Calculated properties

[r²SCAN] CaLa8Ir4 (I4/m): volume of the unit cell (Z = 2) = 745.2 Å³
[MS-B86bl] CoPd3Si8 (Pm-3m): volume of the unit cell = 179.4 Å³, number of atoms in the cell = 12
[PBE] BaS (P63/mmc): volume of the unit cell = 133.3 Å³, number of formula units Z = 2, volume per atom = 33.33 Å³
[SevenNet-0 (machine-learned potential)] Zr2CoSi2 (C2/m): volume of the unit cell (20 atoms) = 322.2 Å³
[PBEsol+D3(BJ)] bridgmanite (MgSiO₃) (Pnma): volume of the unit cell = 160.9 Å³, number of formula units Z = 4
[r2SCAN+rVV10] W₆Ni₇ (R3̄m): volume of the unit cell (hexagonal axes) = 490.7 Å³, number of formula units Z = 3, volume per atom = 12.58 Å³
[WC] ZrSe₂ (Fm3̄m): volume of the unit cell = 276.0 Å³, number of atoms in the cell = 12, volume per atom = 23.00 Å³
[CHGNet 0.3.0+D3(BJ) (machine-learned potential)] InGa₃N₄ (Pm): volume of the unit cell (8 atoms) = 99.24 Å³